Simulation summary

r2SCAN run on GeRh3Zr4 (Pm, No. 6) finished: average QTAIM atomic volume of Zr = 14.4 Å³, average QTAIM atomic volume of Rh = 22.9 Å³, average QTAIM atomic volume of Ge = 22.1 Å³
r2SCAN run on Ni6PdY12 (Im-3, No. 204) finished: density of states at the Fermi level = 0.99 per eV per atom
r2SCAN run on La2CuZn3 (Fmmm) finished: formation energy from the elements = -0.32 eV per atom
HSE06 run on As2NbSn2Ti (P4mm, No. 99) finished: formation energy from the elements = -0.24 eV per atom
r2SCAN run on AlY (Cmcm, No. 63) (remark: metallic, and in good metals electrons carry most of the heat) finished: B/G = 1.74, speed of sound (longitudinal) = 5.48 km/s, transverse elastic wave velocity v_t = 3.13 km/s, average sound velocity = 3.47 km/s, Debye temperature T_D = 351 K, κ_L,min = 0.75 W/mK
r2SCAN run on CdTaTiW3 (P4/nmm, No. 129) finished: formation energy from the elements = -0.06 eV per atom
r2SCAN run on C2CuN7Sr6 (P21/c, No. 14) finished: second-order elastic constant C46 = -5.5 GPa
r2SCAN run on Mg3Si2 (C2/c, No. 15) finished: second-order elastic constant C44 = 27.2 GPa, second-order elastic constant C55 = 49.2 GPa, second-order elastic constant C66 = 0.8 GPa, second-order elastic constant C15 = -19.4 GPa, second-order elastic constant C25 = 11.9 GPa, second-order elastic constant C35 = 0.9 GPa
r2SCAN run on B4MoTb (Pbam, No. 55) (remark: 4f levels left out) finished: energy above the convex hull = 0.0 meV atom⁻¹, theoretical density = 7.76 g/cc
rVV10 run on AlGaPbSe4 (P4/nbm, No. 125) (remark: doubtful: it includes the strain energy of another functional's geometry) finished: formation energy from the elements = -0.65 eV per atom
PBEsol run on Al4As4InP (R3m, No. 160), -1.5% [0001] uniaxial strain finished: lowest optical phonon frequency at Γ (imaginary shown as negative) = 38.81 cm^-1
LDA run on SSb2Se2 (P-3m1, No. 164) finished: Voigt–Reuss–Hill shear modulus = 21.45 GPa, Young's modulus (Voigt–Reuss–Hill average) = 55.99 GPa, C11 = 94.05 GPa, C12 = 34.59 GPa, C13 = 30.22 GPa, C33 = 62.14 GPa
PBEsol+DMFT at 600 K with U = 5 eV and a fixed double counting run on As7Cu9La2Mn3 (P-6, No. 174), u: 5.0, double counting: fixed, bands: pbesol, kelvin: 600 finished: DMFT magnetic-ion character of the band-edge states (lesser of the two edge values, 0 if there is no gap or a broad band defines it) = 0.00 %
hybrid HSE06, Reuss's bound at 300 K run on zincblende manganese monosulfide finished: Reuss bound on the bulk modulus at room temperature calculated with the HSE06 hybrid functional = 58.3 GPa; vs experiment: MnS (alabandite, Fm-3m): bulk modulus 72 GPa (powder, isothermal, static compression)
HSE06 run on AlP1−xNx (x = 0.031) (F-43m, No. 216), random solid solution finished: calculated fundamental gap including spin–orbit effects = 2.21 eV, calculated bandgap bowing coefficient b = 4.21 eV
r2SCAN+D3 run on awaruite (FeNi3) finished: formation energy from the elements = -0.13 eV per atom
r2SCAN with HSE06 band edges run on Ga4MgO7 (C2/c, No. 15), Si_Ga center, Wyckoff position 8f (0.15, 0.08, 0.83), at the chemical potential limit most favorable to the defect finished: defect formation energy ΔH_D,q (q = +1, E_F = E_V) = -3.48 eV, defect formation energy ΔH_D,q (q = 0, E_F = E_V) = 0.99 eV, defect formation energy ΔH_D,q (q = -1, E_F = E_V) = 5.73 eV
r2SCAN run on Ca2Ge4PdPt (Amm2, No. 38) finished: bare conduction-electron plasma energy E_p = 4.61 eV, minimum unscreened ħω_p over polarizations = 4.34 eV, lowest plasmon energy = 13.09 eV, solar absorptance α_s (opaque) = 46 %, fraction of daylight transmitted by a 10-nm-thick film = 31 %, hyperbolic bandwidth = 0.00 eV
r2SCAN run on LaEuCuO4 (I4mm) finished: calculated band-gap energy = 0.21 eV
revPBE0 run on RuGa2 (Fddd), at 3 GPa finished: volume = 13.9 Å³ per atom
r2SCAN run on MnO8Pd3 (R-3m, No. 166) finished: compression modulus = 96 GPa
r2SCAN+U run on Ba3CrNb2O9 (P-3m1, No. 164) finished: Ba-projected ⟨ω_ph⟩ = 114 cm^-1, Cr-projected ⟨ω_ph⟩ = 286 cm^-1, Nb-projected ⟨ω_ph⟩ = 244 cm^-1, O-projected ⟨ω_ph⟩ = 391 cm^-1
r2SCAN+rVV10 with HSE06 band edges run on RhTe (10-10) [P63/mmc] on Se (10-10) [P3121] (remark: this method failed a lab check: a barrier's change between two metals on one substrate) finished: E_c − E_F at the interface = 0.85 eV, E_F − E_v at the interface = 0.72 eV
HSE06 + spin-orbit coupling run on BiGaO3 (R3c, No. 161), n-type conduction finished: thermoelectric power (TEP) at room temperature with doping of 1e+18 per cubic centimetre = -538 μV K⁻¹, thermoelectric power (TEP) at room temperature with doping of 1e+19 per cubic centimetre = -342 μV K⁻¹, thermoelectric power (TEP) at room temperature with doping of 1e+20 per cubic centimetre = -158 μV K⁻¹, thermoelectric power (TEP) at room temperature with doping of 1e+21 per cubic centimetre = -43 μV K⁻¹